First-principles data

monoclinic Hg3ZnTeSe3 (space group #8) was studied in r2SCAN, where its unit cell volume (16 atoms) equals 465.0 Å³ and its volume per atom equals 29.06 Å³.